formula & symmetry & functional & mass per unit volume [g/cm^3] & energy above the convex hull of competing phases [meV per atom] & cohesive energy [eV per atom] & N(E$_{F}$) [per eV per atom] \\
\hline
tetragonal ZrScSrN$_{3}$ & P4/nmm & DFT (r2SCAN) & 5.25 & 258 & 5.82 & 0.17 \\
hexagonal PtMg$_{2}$Si & P6$_{3}$/mmc & DFT (r2SCAN) & 6.70 & -12 & 4.11 & 0.20 \\